According to PBEsol, BaCo2HoO6 [R3] (remark: 4f levels left out) has a calculated electronic band gap of 0.0 eV.
At the PBE level, L12 Ag3Au [Pm-3m] shows a calculated electronic band gap of 0.0 eV.
According to HSE06, the (11-20) surface of CuInTe2 [P3m1] (6.6 Å film) has an E_vac − E_CBM of 4.2 eV.
According to r2SCAN+rVV10, averaged at 300 K, ZnIn2S4 [P63mc] has an average hole effective mass of 0.81 mₑ.